At the r²SCAN+rVV10 level, cubic YMg(111) deposited on rhombohedral MgB9N(0001) (remark: this method failed a lab check: work of separation) shows an interfacial work of separation of 3.27 J m-2. At the r²SCAN+rVV10 level, Pm-3m RuAl(100) on Pnma BaCl2(100) (remark: this method failed a lab check: work of separation) shows an interfacial work of separation of 0.975 J m-2. According to r²SCAN+rVV10, orthorhombic Hf3AlN(001) deposited on hexagonal ZnS(10-10) [4H polytype] (remark: this method failed a lab check: work of separation) has an interfacial work of separation of 1.74 J m-2. At the r²SCAN+rVV10 level, R-3c Cr2O3(01-12) on P21/c TaON(100) shows an interfacial work of separation of 3.12 J m-2, a shortest nearest-neighbour distance across the interface of 1.86 Å and an interface dipole of -1.37 eV. According to r²SCAN+rVV10, cubic TiN(100) deposited on B1 MgO(100) (remark: this method failed a lab check: work of separation) has an interfacial work of separation of 2.51 J m-2. According to r²SCAN+rVV10, hexagonal AuSn(10-11) deposited on cubic YNiBi(110) (remark: this method failed a lab check: work of separation) has an interfacial work of separation of 1.75 J m-2. At the r²SCAN+rVV10 level, cubic CsF(100) deposited on cubic PbSe(100) shows an interfacial work of separation of 0.355 J m-2, a shortest nearest-neighbour distance across the interface of 3.07 Å and an interface dipole of -1.57 eV. At the r²SCAN+rVV10 level, body-centered cubic Nb(110) deposited on hexagonal WS2(0001) (remark: this method failed a lab check: work of separation) shows an interfacial work of separation of 1.43 J m-2. According to r²SCAN+rVV10, face-centered cubic Pt(100) deposited on cubic YZn(100), lattice match 2 has an interfacial work of separation of 5.06 J m-2, a shortest nearest-neighbour distance across the interface of 2.54 Å and a V_CPD of 2.63 eV. At the r²SCAN+rVV10 level, cubic LiBr(100) deposited on 3R-CuCrO2(1-102) shows an interfacial work of separation of 0.545 J m-2, a shortest nearest-neighbour distance across the interface of 1.93 Å and an interface dipole of -0.237 eV. According to r²SCAN+rVV10, α-CaF2(111) deposited on tetragonal Bi2O2Se(112), lattice match 2 has an interfacial work of separation of 0.377 J m-2, a shortest nearest-neighbour distance across the interface of 2.50 Å and an interface dipole of -0.0989 eV. At the r²SCAN+rVV10 level, R-3m BaSiF6(10-10) on Pm-3m Na3OCl(100) shows an interfacial work of separation of 0.43 J m-2, a shortest nearest-neighbour distance across the interface of 2.25 Å and an interface dipole of 0.87 eV. According to r²SCAN+rVV10, CoAl(110) on top of Sr-terminated SrZrO3(101) (orthorhombic perovskite structure) (remark: this method failed a lab check: a work of adhesion's change between two substrates) has an interfacial work of separation of 1.39 J m-2, an adhesion energy Wad (capped at twice the metal's surface energy) of 1.39 J m-2 and a contact angle of 119 degrees. At the r²SCAN+rVV10 level, rhombohedral PdCoO2(0001) deposited on hexagonal SrAg5(0001) shows an interfacial work of separation of 3.63 J m-2, a shortest nearest-neighbour distance across the interface of 2.14 Å and a V_CPD of 4.19 eV. At the r²SCAN+rVV10 level, orthorhombic BaCu2S2(001) deposited on tetragonal InGaAs2(100) [zincblende (110)] shows an interfacial work of separation of 0.97 J m-2, a shortest nearest-neighbour distance across the interface of 2.32 Å and an interface dipole of 0.09 eV. At the r²SCAN+rVV10 level, orthorhombic BaZnF4(010) deposited on orthorhombic LaScO3(001) shows an interfacial work of separation of 0.980 J m-2, a shortest nearest-neighbour distance across the interface of 2.51 Å and an interface dipole of -0.00975 eV. According to r²SCAN+rVV10, Mo(110) on top of ZnGa2O4(001) (spinel structure) (remark: this method failed a lab check: a work of adhesion's change between two substrates) has an interfacial work of separation of 1.63 J m-2, an adhesion energy Wad (capped at twice the metal's surface energy) of 1.63 J m-2 and a contact angle of 121 degrees. According to r²SCAN+rVV10, tetragonal GeO2(110) deposited on orthorhombic Rh2S3(100) has an interfacial work of separation of 0.90 J m-2, a shortest nearest-neighbour distance across the interface of 1.65 Å and an interface dipole of 0.80 eV. At the r²SCAN+rVV10 level, cubic CoSi2(110) deposited on α-Li3N(10-10) (remark: this method failed a lab check: work of separation) shows an interfacial work of separation of 1.45 J m-2. At the r²SCAN+rVV10 level, cubic BaO(100) deposited on tetragonal CuGaSe2(101) shows an interfacial work of separation of 0.56 J m-2, a shortest nearest-neighbour distance across the interface of 1.85 Å and an interface dipole of -1.79 eV. According to r²SCAN+rVV10, Rh(111) on top of BaO-terminated BaTiO3(001) (cubic perovskite structure) (remark: this method failed a lab check: a work of adhesion's change between two substrates) has an interfacial work of separation of 0.77 J m-2, an adhesion energy Wad (capped at twice the metal's surface energy) of 0.77 J m-2 and a contact angle of 135 degrees. At the r²SCAN+rVV10 level, orthorhombic perovskite BaTiO3(100) deposited on hexagonal MoSe2(0001) shows an interfacial work of separation of 0.52 J m-2 and a shortest nearest-neighbour distance across the interface of 2.98 Å. At the r²SCAN+rVV10 level, α-Co2Si(101) deposited on tetragonal MgF2(110) (remark: this method failed a lab check: work of separation) shows an interfacial work of separation of 0.65 J m-2. According to r²SCAN+rVV10, hexagonal TaSi2(0001) deposited on TaN(10-10) (P-6m2) has an interfacial work of separation of 2.68 J m-2, a shortest nearest-neighbour distance across the interface of 1.82 Å and a V_CPD of -0.96 eV.